DFT results

Co3Al2Si3O12 garnet by r2SCAN+U -> principal EFG component V_zz at the Co site -2.61 ×10²¹ V/m², Co quadrupolar asymmetry parameter η_Q 0.12, size of the Co NMR quadrupolar coupling C_Q 26.5 MHz, position of the highest-frequency peak in the cobalt NQR spectrum 5.67 MHz, principal EFG component V_zz at the Al site 0.27 ×10²¹ V/m², Al quadrupolar asymmetry parameter η_Q 0.00
monoclinic Ba1 Sb2 Sn3 (space group C2/m) by r2SCAN+rVV10 -> principal EFG component V_zz at the Ba site 2.24 ×10²¹ V/m², Ba quadrupolar asymmetry parameter η_Q 0.49, size of the Ba NMR quadrupolar coupling C_Q 12.8 MHz, position of the highest-frequency peak in the barium NQR spectrum 6.65 MHz
tetragonal Ga1 Pt6 V1 (space group P4/mmm) by DFT (r2SCAN) -> principal EFG component V_zz at the V site -2.79 ×10²¹ V/m², V quadrupolar asymmetry parameter η_Q 0.00, size of the V NMR quadrupolar coupling C_Q 3.51 MHz, position of the highest-frequency peak in the vanadium NQR spectrum 0.752 MHz, principal EFG component V_zz at the Ga site 0.43 ×10²¹ V/m², Ga quadrupolar asymmetry parameter η_Q 0.00
cubic N1 Se1 Sn2 Sr6 (space group Fm-3m) by r2SCAN+rVV10 -> principal EFG component V_zz at the Sr site -14.5 ×10²¹ V/m², Sr quadrupolar asymmetry parameter η_Q 0.00, size of the Sr NMR quadrupolar coupling C_Q 107 MHz, position of the highest-frequency peak in the strontium NQR spectrum 17.8 MHz, principal EFG component V_zz at the Sn site 0.00 ×10²¹ V/m², principal EFG component V_zz at the N site 0.00 ×10²¹ V/m²
orthorhombic Ba1 F4 Pd1 (space group Fddd) by DFT (r2SCAN) -> principal EFG component V_zz at the Ba site -7.97 ×10²¹ V/m², Ba quadrupolar asymmetry parameter η_Q 0.00, size of the Ba NMR quadrupolar coupling C_Q 45.5 MHz, position of the highest-frequency peak in the barium NQR spectrum 22.8 MHz, principal EFG component V_zz at the F site 13.2 ×10²¹ V/m², F quadrupolar asymmetry parameter η_Q 0.07
orthorhombic Co5 Ti7 Zr1 (space group Imm2) by DFT (r2SCAN) -> principal EFG component V_zz at the Zr site -2.33 ×10²¹ V/m², Zr quadrupolar asymmetry parameter η_Q 0.04, size of the Zr NMR quadrupolar coupling C_Q 9.93 MHz, position of the highest-frequency peak in the zirconium NQR spectrum 2.98 MHz
NaTcRhP2 (space group I-4m2) by DFT (r2SCAN) -> principal EFG component V_zz at the Na site -0.72 ×10²¹ V/m², Na quadrupolar asymmetry parameter η_Q 0.00, size of the Na NMR quadrupolar coupling C_Q 1.81 MHz, position of the highest-frequency peak in the sodium NQR spectrum 0.904 MHz, principal EFG component V_zz at the Tc site 4.15 ×10²¹ V/m², Tc quadrupolar asymmetry parameter η_Q 0.00
rhombohedral Co2 In1 O6 Sn1 (space group R3) by r2SCAN+U -> principal EFG component V_zz at the In site 5.56 ×10²¹ V/m², In quadrupolar asymmetry parameter η_Q 0.00, size of the In NMR quadrupolar coupling C_Q 104 MHz, position of the highest-frequency peak in the indium NQR spectrum 17.3 MHz, principal EFG component V_zz at the Sn site 4.98 ×10²¹ V/m², Sn quadrupolar asymmetry parameter η_Q 0.00